Li4AlTcO6 [C2, No. 5] by r²SCAN → current spin polarization 100 %
Yb2RhWO6 [C2/m, No. 12] by r²SCAN+U → current spin polarization -100 %
CrUS3 [Pnma, No. 62] by r²SCAN → current spin polarization 100 %
Cs2ZnV3F12 [R-3m, No. 166] by r²SCAN+U → current spin polarization 100 %
FrNi(CO3)2 [R-3, No. 148] by r²SCAN+U → current spin polarization 100 %
Cu2PtF6 [C2/c, No. 15] by r²SCAN+U+rVV10 → current spin polarization 49 %
Sc3I7Br [P3m1, No. 156] by r²SCAN+rVV10 → current spin polarization 100 %
Na3Np3PuS8 [R-3m] by r²SCAN → current spin polarization 100 %
BaNb2F11 [Ibam, No. 72] by r²SCAN → current spin polarization 100 %
Sr3LaMn4O10 [Pm, No. 6] by r²SCAN+U → current spin polarization 13 %
Sr2YMn2O7 [P21/m, No. 11] by r²SCAN+U → current spin polarization 100 %